Task: estimate the rVV10 result for NiO8ICl in R3.
Answer: unit cell volume (hexagonal axes, Z = 3) 468.3 Å³